Computed values

H1 Zr1 (P4/nmm)
functional: DFT (PBEsol)
magnetic moment: 0.00 μB per formula unit

O6 Pu1 Ti2 (C2/m)
functional: r2SCAN+U
total magnetic moment: 4.00 μB per formula unit

Cr5 S5 Te3 (Cm)
functional: DFT (PBEsol)
remark: another spin order may be lower
net magnetic moment: 13.94 μB/formula unit

Bi1 In1 Se5 W1 (Pca2_1)
functional: r2SCAN+rVV10
remark: the magnetic order is undecided
net magnetic moment: 2.0 μB/formula unit

perovskite MgNi3C
functional: r2SCAN+D3
magnetic moment: 0.57 μB/formula unit

La2 Mn7 O10 (I-4m2)
functional: r2SCAN+U
remark: the magnetic order is undecided
magnetic moment per formula unit: 5.00 μB

kawazulite (Bi2Te2Se)
functional: r2SCAN+D3
total spin moment: 0.00 μB/formula unit

CsSi3P2 (C2/m)
functional: r2SCAN+rVV10
magnetic moment: 0.00 μB per formula unit

Magnéli phase V5O9
functional: LAK
total magnetic moment: 7.0 μB per formula unit

Co1 Ni1 Ru1 (Cm)
functional: revTPSS
remark: another spin order may be lower
magnetic moment: 1.99 μB per formula unit

Ca1 Ge1 Hg1 Sr1 (P4/nmm)
functional: r2SCANh
net magnetic moment per formula unit: 0.00 μB

Mn6AlIn (Pm-3)
functional: DFT (PBEsol)
remark: another spin order may be lower
net moment: 3.40 μB/formula unit

Ga1 Pt1 U1 (P-62m)
functional: DFT (PBEsol)
remark: other calculations of this phase find no net moment
magnetic moment: 2.03 μB per formula unit

Be1 C2 Li3 (Cm)
functional: vdW-DF-cx
net magnetic moment per formula unit: 0.00 μB

LiBaBi (P-6m2)
functional: r2SCAN+rVV10
total spin moment: 0.00 μB per formula unit

Mg2Ga2SeS4 (P3m1)
functional: r2SCAN+rVV10
net magnetic moment: 0.00 μB/formula unit

Cu6 Si2 Zr1 (P-3m1)
functional: r2SCAN meta-GGA
total spin moment: 0.00 μB per formula unit

LuYCl6 (P-6)
functional: r2SCAN+rVV10
total spin moment: 0.00 μB per formula unit

Fe5 Ga3 Ge2 (P4/mmm)
functional: r2SCAN meta-GGA
net magnetic moment per formula unit: 0.00 μB

Al4 As2 S3 (Cc)
functional: r2SCAN+rVV10
magnetic moment: 0.00 μB/formula unit

Co1 Mg4 Ni1 Sc4 (Cmmm)
functional: PBEsol+SOC
net magnetic moment: 0.32 μB/formula unit

F1 Na1 (I4/mcm)
functional: DFT (PBE)
total magnetic moment: 0.00 μB per formula unit

B1 Li1 (R-3m)
functional: r2SCAN+D4
total spin moment: 0.00 μB per formula unit

L10 PtFe (P4/mmm)
functional: PBEsol+SOC
remark: not the ground state
total spin moment: 0.00 μB per formula unit

Al1 Bi1 O6 Sr2 (R-3)
functional: HSE06 hybrid DFT
total spin moment: 0.00 μB/formula unit

Al1 P1 S2 Se2 (P222)
functional: r2SCAN meta-GGA
magnetic moment: 0.00 μB/formula unit

As2 Ga3 Ge1 Sb1 (Imm2)
functional: r2SCAN meta-GGA
net magnetic moment per formula unit: 0.00 μB

Heusler Co2TiAl (Fm-3m)
functional: PBE+D3
net magnetic moment per formula unit: 1.0 μB

Au1 Mn2 Te4 Tl1 (Imma)
functional: r2SCAN+rVV10
remark: the magnetic order is undecided
total spin moment per formula unit: 4.20 μB

Rb2TiO3 (Cmce)
functional: r2SCAN+rVV10
magnetic moment: 0.00 μB per formula unit

Ba1 Mo2 O6 (R3m)
functional: r2SCAN meta-GGA
total spin moment per formula unit: 2.00 μB

Ti2IrPd (P4/mmm)
functional: r2SCAN meta-GGA
total magnetic moment: 0.00 μB/formula unit